Computed values

NaAgPuI₆ (space group P312, No. 149) was studied in r2SCAN+rVV10, where its unit cell volume (9 atoms) equals 343.8 Å³.

Within rMS-RPBEl, Zr₆RuSe₂ (space group P-62m, No. 189) is found to have a unit cell volume of 179.2 Å³ and a number of atoms in the cell of 9.

Within PBEsol, ordered Mg₀.₅Cd₀.₅Te (space group P-4m2, No. 115) is found to have a unit cell volume (4 atoms) of 135.3 Å³.

B2 LiAu was studied in PBEsol, where its unit cell volume equals 28.59 Å³ and its number of formula units Z equals 1.

Within r2SCAN+SOC, NbC (space group Amm2, No. 38) is found to have a unit cell volume (Z = 2) of 46.40 Å³ and a volume per atom of 11.60 Å³.

corundum-type Ti2O3 (space group R-3c) was studied in PW91, where its unit cell volume (hexagonal axes) equals 315.3 Å³ and its number of atoms in the cell equals 30.

NaBiS₂ (space group P4₁2₁2, No. 92) was studied in r2SCANh, where its unit cell volume (16 atoms) equals 385.3 Å³.

Within PBEsol, ZnGe₂O₅ (space group Cmcm, No. 63) is found to have a unit cell volume of 345.7 Å³ and a number of atoms in the cell of 32.